Calculated properties

ordered Mg0.4Zn0.6Se0.2S0.8 (I-4m2, tetragonal), Li on the Zn site, on the 4e position, fractional coordinates 0, 0, 0.41 | r2SCAN with HSE06 band edges | E_ZPL (electron capture, initial charge 0) 2.94 eV | lattice reorganization energy λ (e⁻ capture, initial q = 0) 0.52 eV | average phonon energy for electron capture in charge state 0 30 meV | S (Huang–Rhys, lower bound) for e⁻ capture at q = 0 17.3 | classical ΔEb for nonradiative electron capture at charge 0 2.81 eV | peak emission energy Eem for electron capture at charge 0 (if radiative) 2.42 eV
alpha-B6O, F on the O site | r2SCAN with HSE06 band edges | E_ZPL (hole capture, initial charge 0) 2.40 eV | relaxation energy for hole capture in charge state 0 0.17 eV | average phonon energy ⟨ħω⟩ for hole trapping at a defect of charge 0 76 meV | lower-bound Huang-Rhys factor for capture of a hole by the defect with charge 0 2.3 | classical hole capture barrier (q = 0) 7.15 eV | peak emission energy Eem for hole capture at charge 0 (if radiative) 2.23 eV
4H-SiC, Ba on the Si site, 2a site at (0, 0, 0) | HSE06 | E_ZPL (electron capture, initial charge 0) 1.71 eV | lattice reorganization energy λ (e⁻ capture, initial q = 0) 0.38 eV | average phonon energy for electron capture in charge state 0 69 meV | S (Huang–Rhys, lower bound) for e⁻ capture at q = 0 5.5 | classical ΔEb for nonradiative electron capture at charge 0 1.17 eV | peak emission energy Eem for electron capture at charge 0 (if radiative) 1.33 eV
ordered MgTe0.5Se0.5 (I-42d, tetragonal), missing Se atom | r2SCAN+rVV10 with HSE06 band edges (remark: further charges may be stable) | E_ZPL (electron capture, initial charge +2) 1.69 eV | lattice reorganization energy λ (e⁻ capture, initial q = +2) 1.00 eV | average phonon energy for electron capture in charge state +2 14 meV | S (Huang–Rhys, lower bound) for e⁻ capture at q = +2 69.3 | classical ΔEb for nonradiative electron capture at charge +2 0.12 eV | peak emission energy Eem for electron capture at charge +2 (if radiative) 0.69 eV
ordered Ga0.5Al0.5P (I-42d, tetragonal), Co on the Ga site | r2SCAN with HSE06 band edges | E_ZPL (electron capture, initial charge 0) 1.65 eV | lattice reorganization energy λ (e⁻ capture, initial q = 0) 0.17 eV | average phonon energy for electron capture in charge state 0 40 meV | S (Huang–Rhys, lower bound) for e⁻ capture at q = 0 4.1 | classical ΔEb for nonradiative electron capture at charge 0 3.34 eV | peak emission energy Eem for electron capture at charge 0 (if radiative) 1.49 eV
SnS2 (R-3m), Ga on Sn's site, site 6c at 0 0 0.44 | r2SCAN+rVV10 with HSE06 band edges | E_ZPL (electron capture, initial charge 0) 1.57 eV | lattice reorganization energy λ (e⁻ capture, initial q = 0) 0.51 eV | average phonon energy for electron capture in charge state 0 26 meV | S (Huang–Rhys, lower bound) for e⁻ capture at q = 0 19.4 | classical ΔEb for nonradiative electron capture at charge 0 0.55 eV | peak emission energy Eem for electron capture at charge 0 (if radiative) 1.06 eV
ordered CaZr0.5Ti0.5SiO5 (P-1, triclinic), missing Si atom | r2SCAN with HSE06 band edges (remark: further charges may be stable) | E_ZPL (electron capture, initial charge -3) 2.47 eV | lattice reorganization energy λ (e⁻ capture, initial q = -3) 1.32 eV | average phonon energy for electron capture in charge state -3 58 meV | S (Huang–Rhys, lower bound) for e⁻ capture at q = -3 22.8 | classical ΔEb for nonradiative electron capture at charge -3 0.25 eV | peak emission energy Eem for electron capture at charge -3 (if radiative) 1.15 eV
bridgmanite (MgSiO3), P on the Si site | r2SCAN with HSE06 band edges | E_ZPL (hole capture, initial charge -1) 5.27 eV | relaxation energy for hole capture in charge state -1 1.68 eV | average phonon energy ⟨ħω⟩ for hole trapping at a defect of charge -1 86 meV | lower-bound Huang-Rhys factor for capture of a hole by the defect with charge -1 19.5 | classical hole capture barrier (q = -1) 1.92 eV | peak emission energy Eem for hole capture at charge -1 (if radiative) 3.59 eV
praseodymium holmium sulfide PrHo3S6 (P21/m, monoclinic), Zr on the Pr site | r2SCAN with HSE06 band edges (remark: further charges may be stable) | E_ZPL (hole capture, initial charge 0) 1.48 eV | relaxation energy for hole capture in charge state 0 0.30 eV | average phonon energy ⟨ħω⟩ for hole trapping at a defect of charge 0 29 meV | lower-bound Huang-Rhys factor for capture of a hole by the defect with charge 0 10.6 | classical hole capture barrier (q = 0) 1.13 eV | peak emission energy Eem for hole capture at charge 0 (if radiative) 1.17 eV
rubidium thorium molybdenum oxide Rb4ThMo4O16 (C2/c, monoclinic), Y on the Th site | r2SCAN with HSE06 band edges | E_ZPL (electron capture, initial charge 0) 3.71 eV | lattice reorganization energy λ (e⁻ capture, initial q = 0) 1.36 eV | average phonon energy for electron capture in charge state 0 52 meV | classical ΔEb for nonradiative electron capture at charge 0 1.02 eV | peak emission energy Eem for electron capture at charge 0 (if radiative) 2.35 eV | emission FWHM at 300 K for electron capture in charge state 0 0.72 eV
thulium actinium tungsten oxide TmAcWO6 (P312, trigonal), Mg on the Ac site | r2SCAN with HSE06 band edges | E_ZPL (electron capture, initial charge 0) 3.55 eV | lattice reorganization energy λ (e⁻ capture, initial q = 0) 1.71 eV | average phonon energy for electron capture in charge state 0 49 meV | S (Huang–Rhys, lower bound) for e⁻ capture at q = 0 34.9 | classical ΔEb for nonradiative electron capture at charge 0 0.50 eV | peak emission energy Eem for electron capture at charge 0 (if radiative) 1.84 eV
MgBeSn2P4 (I-4), Be vacancy | r2SCAN with HSE06 band edges | E_ZPL (electron capture, initial charge -1) 1.15 eV | lattice reorganization energy λ (e⁻ capture, initial q = -1) 1.00 eV